ordered Cd<sub>0.5</sub>Hg<sub>0.5</sub>S [P4/mmm] by MACE-MPA-0 (machine-learned potential) -> energy of mixing ΔE<sub>mix</sub> (reference states: CdS and HgS, both in space group Fm-3m) 7.708 meV/atom